Calculated properties

amorphous Ge25Se50Te25 by r2SCAN+rVV10 (remark: a learned potential made the glass) → static dielectric constant 12.3
Ca2RhIr3Ga4 (P-4m2) by r²SCAN → states at the Fermi level 0.33 per eV per atom
BeCdSeTe (Pmm2), +1% axial strain in the [001] direction by PBEsol → calculated smallest direct gap 0.916 eV
AsSr (P-62m) by HSE06+SOC → undoped Seebeck coefficient (300 K) -495 μV/K, undoped Seebeck coefficient (600 K) -300 μV/K, undoped Seebeck coefficient (900 K) -242 μV/K
PbSe2Sn2Te (Cmc21) by PBEsol → calculated band gap 0.4 eV
ordered Ba0.25Ca0.75F2 (Pm-3m) by r²SCAN → mean Bader charge (Ba) 1.69 e, mean Bader charge (Ca) 1.71 e, mean Bader charge (F) -0.85 e
Bi2MgP2Pt7 (I4/mmm) by r²SCAN → unscreened plasma energy of free electrons 4.26 eV, least unscreened plasma energy over polarisations 3.19 eV, lowest plasmon 16.44 eV, plasmonic quality −ε1/ε2 at 633 nm 0.22, sunlight absorbed by an opaque piece 35 %, daylight through a 10 nm film 17 %
56ZnO–44SnO2 glass (mol%) by r2SCAN with HSE06's shift (remark: a learned potential made the glass) → refractive index at 633 nm 2.076
Ca2ILiO6 (P21/c) by r²SCAN → energy above hull 0.0 meV/atom, cohesive energy 4.42 eV/atom, density 4.39 g/cm³, formation energy with spin-orbit coupling -2.008 eV/atom
As2FeSc6 (P-62m) by r²SCAN → interband ε2 (0.5 eV) 42, interband ε2 (0.75 eV) 33, interband ε2 (1 eV) 29, interband ε2 (1.25 eV) 26, interband ε2 (1.5 eV) 21, interband ε2 (2 eV) 14
ordered TiTaSe0.5S0.5 (Imma) by rVV10 → density of states within about 0.4 eV of the Fermi level 0.611 states/eV per atom, shear modulus (Hill average) 45.05 GPa, Young's modulus (Hill average) 110.7 GPa, highest zone-centre vibration of the computed cell 322.4 cm⁻¹, energy of mixing from TiTaSe and TiTaS in the P4/nmm structure 3.118 meV/atom, Poisson's ratio (Hill average) 0.229
As2InTe3Y6 (C2/m) by r2SCAN+rVV10 → elastic constant (C44) 70.1 GPa, elastic constant (C55) 36.3 GPa, elastic constant (C66) 29.8 GPa, elastic constant (C15) 18.3 GPa, elastic constant (C25) -10.2 GPa, elastic constant (C35) -7.7 GPa
GaPt2Zn (P4/mmm) by r²SCAN → plasma frequency 7.57 eV, rms Fermi velocity 12.5 ×10⁵ m/s, resistivity times mean free path 11.2 ×10⁻¹⁶ Ω m², lowest plasma frequency 6.25 eV, highest plasma frequency 9.68 eV, resistivity times mean free path along best axis 6.85 ×10⁻¹⁶ Ω m²
Mg2Pt (I4/mcm) by r²SCAN → field gradient Vzz (Mg) -2.47 ×10²¹ V/m², field gradient's asymmetry (Mg) 0.90, quadrupole coupling size (Mg) 11.9 MHz, highest NQR line (Mg) 3.20 MHz
LaPt4Sr (F-43m) by r²SCAN → interband ε2 (0.5 eV) 32, interband ε2 (0.75 eV) 28, interband ε2 (1 eV) 43, interband ε2 (1.25 eV) 28, interband ε2 (1.5 eV) 25, interband ε2 (2 eV) 22
BCuHgTe4Zn (I-4) by LDA → volume 25 Å³ per atom
Hg3GeS2F6 (C2/m) by HSE06 → calculated band gap 4.1 eV
P63/mmc AgAlO2(10-10) on Fm-3m MgO(100) by r2SCAN+rVV10 with HSE06 band edges → valence offset (film less substrate) -0.31 eV, conduction offset (film less substrate) -4.12 eV
AlCuMg3PdY3 (P3), neutral vacant Y site, supercell size: 27 atoms by optB88-vdW → density of states within about 0.4 eV of the Fermi level 0.729 states/eV per atom
GeHgO4Rb2 (I-4) by r²SCAN → formation energy -1.5 eV per atom
O2V(B) by r²SCAN → shear modulus 65 GPa, Young's modulus 174 GPa
GaPt2Sc3 (P4/mmm) by r²SCAN → colour CIELAB (L*) 76, colour CIELAB (a*) 1, colour CIELAB (b*) 10, colour CIELAB (C*) 10
AlPS4 (P-42c), vacant S site by r2SCAN+rVV10 with HSE06 band edges → unpaired electrons (charge +1) 1, unpaired electrons (charge 0) 0.00, unpaired electrons (charge -2) 0.00
Pd6InBi (P4/mmm) by HSE06 → calculated band gap 0.0 eV
NdCuAg (C2/m) by r²SCAN → density 8.32 g/cm³, energy above competing phases 9 meV/atom, states at Fermi level 0.54 per eV per atom
Cl8LaNaPb2 (P2/m) by r2SCAN shifted to the HSE06 gap+SOC → refractive index at long wavelengths 1.89, electronic permittivity 3.55, refractive index at 589 nm 1.94, birefringence at long wavelengths 0.049, birefringence at 589 nm 0.053, Abbe number 21
BaP2O6 (P21/c) by r²SCAN (remark: without LO-TO splitting) → highest zone-center phonon frequency 1297 cm⁻¹
CaPdSn2 (P21/m) by r²SCAN → states at the Fermi level per eV per atom of its element (Ca 3d) 0.29, states at the Fermi level per eV per atom of its element (Pd 4d) 0.23, states at the Fermi level per eV per atom of its element (Sn 5s) 0.046, states at the Fermi level per eV per atom of its element (Sn 5p) 0.42
ullmannite-type IrSbSe (P213), at 600 K by r²SCAN → lattice thermal conductivity 7.7 W/(m K), isotopically pure lattice thermal conductivity 7.8 W/(m K), lattice thermal conductivity in 100 nm grains 4.7 W/(m K), lattice thermal diffusivity 3.8 mm²/s, isochoric heat capacity 2.03 MJ/(m³ K), heat capacity weighted anharmonic linewidth percent of frequency 0.59
Cl8Fr3Pu2 (P-1) by r2SCAN+U → magnetisation 0.24 T
ordered Ba0.5Sr1.5Sn (Pmc21) by r2SCAN+SOC (remark: The undoped crystal's own electrons and holes change the coefficient by 10 μV/K or more up to 10¹⁹ per cm³ at 600 K and up to 10²⁰ at 900 K, and the second set's often at heavier doping and lower temperature too. Those values, of which some even have their sign reversed, hang on the gap, and on giving electrons and holes the same relaxation time. r2SCAN usually makes a gap too narrow) → undoped Seebeck coefficient with scattering by density of states (300 K) -671 μV/K, undoped Seebeck coefficient with scattering by density of states (600 K) -369 μV/K, undoped Seebeck coefficient with scattering by density of states (900 K) -251 μV/K
F2InMoO (P4/mmm) by r2SCAN+U → calculated band gap 1.1 eV